Simulation summary

scandium zirconium arsenide Sc₃ZrAs₄ (Cmmm)
functional: DFT (r2SCAN)
distance to the convex hull: 1 meV/atom
energy of cohesion: 5.19 eV/atom
total density of states (TDOS) at EF: 0.23 per eV per atom
bare Sommerfeld coefficient: 4.40 mJ/(mol K²)
ρ: 5.35 g/cm3

tin vanadium sulfide SnV₃S₆ (P6₃22)
functional: DFT (r2SCAN)
distance to the convex hull: 77 meV/atom
energy of cohesion: 4.48 eV/atom
total density of states (TDOS) at EF: 0.38 per eV per atom
bare Sommerfeld coefficient: 9.0 mJ/(mol K²)
ρ: 3.95 g/cm3
DFT+SOC formation energy: -0.980 eV/atom